First-principles data

tetragonal ordered MgHf0.5Zr0.5IrGa (P-4m2) was studied in PET-OMat-S (machine-learned potential), where its bulk modulus equals 124 GPa.
Within r2SCAN with HSE06 band edges, a Cd monovacancy (V_{Cd}) in tetragonal Cu2CdGeSe4 (remark: further charges may be stable) is found to have a transition level above valence band (0/-1) of 0.05 eV, a transition level below conduction band (0/-1) of 0.80 eV, a transition level above valence band (-1/-2) of 0.20 eV and a transition level below conduction band (-1/-2) of 0.65 eV.
Within HSE06, KHSO3 (P-1) is found to have a formation energy of -1.49 eV per atom.
Within r2SCAN with HSE06 band edges, N on O's site in cubic BaZrO3 (Pm-3m) is found to have a zero phonon line (electron capture at charge 0) of 2.81 eV.
monoclinic K3Am(PO4)2 (P2_1/m) was studied in r2SCAN, where its volume equals 14.3 Å³ per atom.
rhombohedral ThPtAl4Ge2 (R-3m) was studied in r2SCAN, where its wavelength (dip in reflectance) equals 400 nm and its reflectance (dip in reflectance) equals 43 %.
Within r2SCAN, orthorhombic Ba2SrPbMn3O10 (Cmc2_1) is found to have a shear modulus of 39 GPa and a Young's modulus of 103 GPa.
Within r2SCAN, Sc5Si3 (P63/mcm) is found to have a density of 3.27 g/cm³, an energy above competing phases of -89 meV/atom, a cohesive energy of 5.07 eV/atom and a states at Fermi level of 0.60 per eV per atom. Experiment gives it a density of 3.299 g/cm³ (X-ray).